DFT results

Within r²SCAN, C15 GdMg2 is found to have a magnetic moment per atom of 0.00 μB per atom.
BeZn3S4 (P-43m) was studied in MACE-MPA-0+D3(BJ) (machine-learned potential), where its GH equals 38.48 GPa, its VRH Young's modulus equals 100.5 GPa, its c11 equals 115.0 GPa, its c12 equals 71.39 GPa, its c44 equals 56.26 GPa and its isotropic Poisson ratio (VRH) equals 0.305.
Li4Al3Ge3O12Br (P-43n) was studied in r²SCAN, where its strongest IR peak position equals 818 cm^-1, its IIR of the strongest band equals 5371 km/mol, its combined IR intensity of all vibrational modes equals 12175 km/mol and its highest polar longitudinal optical phonon frequency equals 908 cm^-1.
MgIrTaO6 (P4_2nm) was studied in r²SCAN, where its main component Vzz of the EFG tensor at Mg equals -1.03 ×10²¹ V/m², its quadrupole asymmetry parameter for magnesium equals 0.75, its Mg quadrupolar coupling constant CQ (absolute value) equals 4.95 MHz, its highest Mg NQR frequency equals 1.37 MHz and its main component Vzz of the EFG tensor at Ta equals 15.1 ×10²¹ V/m².